r2SCAN+rVV10 predicts that orthorhombic RbHgPuS3 in #63 has a net magnetic moment of 0.83 μB per atom.
DFT (r2SCAN) gives hexagonal triiron aluminide (Fe3Al) in #194 a net magnetic moment of 1.83 μB per atom. In experiments on Fe3Al (Fm-3m), the saturation moment per atom is 1.3 μB.